DFT results

At the r²SCAN level, LaAgSbO [P4/nmm] shows an absorption cross section per particle volume (C_abs/V) for a small sphere immersed in water, 400 to 700 nm of 6.0 μm²/μm³ and an absorption cross section per particle volume (C_abs/V) for a small sphere immersed in water, 700 to 1350 nm of 19 μm²/μm³. According to r²SCAN+rVV10, MgSnBi₂ [I4̄2d] has an absorption cross section per particle volume (C_abs/V) for a small sphere immersed in water, 400 to 700 nm of 10 μm²/μm³ and an absorption cross section per particle volume (C_abs/V) for a small sphere immersed in water, 700 to 1350 nm of 4.4 μm²/μm³. According to r²SCAN, Ti₃Mn₂Ga [P4/mmm] has an absorption cross section per particle volume (C_abs/V) for a small sphere immersed in water, 400 to 700 nm of 7.3 μm²/μm³ and an absorption cross section per particle volume (C_abs/V) for a small sphere immersed in water, 700 to 1350 nm of 2.9 μm²/μm³. According to r²SCAN, ordered Zr₀.₅Ti₀.₅Rh [P4/mmm] has an absorption cross section per particle volume (C_abs/V) for a small sphere immersed in water, 400 to 700 nm of 13 μm²/μm³ and an absorption cross section per particle volume (C_abs/V) for a small sphere immersed in water, 700 to 1350 nm of 4.2 μm²/μm³. According to r²SCAN, HfMoGa [Imma] has an absorption cross section per particle volume (C_abs/V) for a small sphere immersed in water, 400 to 700 nm of 13 μm²/μm³ and an absorption cross section per particle volume (C_abs/V) for a small sphere immersed in water, 700 to 1350 nm of 4.4 μm²/μm³. According to r²SCAN, Ba₄Bi₃O₁₀ [I4/mmm] has an absorption cross section per particle volume (C_abs/V) for a small sphere immersed in water, 400 to 700 nm of 3.3 μm²/μm³ and an absorption cross section per particle volume (C_abs/V) for a small sphere immersed in water, 700 to 1350 nm of 24 μm²/μm³. At the r²SCAN level, La₂Rh₄PtSb₃ [P4̄m2] shows an absorption cross section per particle volume (C_abs/V) for a small sphere immersed in water, 400 to 700 nm of 18 μm²/μm³ and an absorption cross section per particle volume (C_abs/V) for a small sphere immersed in water, 700 to 1350 nm of 6.0 μm²/μm³. At the r²SCAN level, FeNiCu [Imm2] shows an absorption cross section per particle volume (C_abs/V) for a small sphere immersed in water, 400 to 700 nm of 14 μm²/μm³ and an absorption cross section per particle volume (C_abs/V) for a small sphere immersed in water, 700 to 1350 nm of 5.5 μm²/μm³.